First-principles data

Crystal, Space group, Theory, Remark, Total magnetic moment per formula unit [μB]
YBi2O3Cl3, P21/m, r2SCAN+rVV10, -, 0.00
L21 Ni2VGa, -, DFT (r2SCAN), -, 0.00
Fe2InO4, "Cm, no. 8", r2SCAN+U, -, 2.33
V2Sn2S7Se, "P3m1, no. 156", DFT (LDA), another spin order may be lower, 2.03